DFT results

Compound & Symmetry & Functional & E(lowest collinear) − E(noncollinear) [meV per magnetic atom] & Frozen-geometry noncollinear (NCL) energy gain [meV per magnetic atom] & Noncoplanar energy gain ΔE vs. the lowest collinear or coplanar spin arrangement [meV per magnetic atom] & Energy gain of the lowest magnetic state found (collinear or noncollinear) over the trial's own order [meV per magnetic atom] & net moment per magnetic atom from an unconstrained noncollinear calculation [μ_B] & net magnetization μ₀M with unconstrained spin directions [T] \\
\hline
Cr5N6 & P63/mcm & r²SCAN & 0.0 & 0.0 & 0.0 & 0.0 & 0.00 & 0.00 \\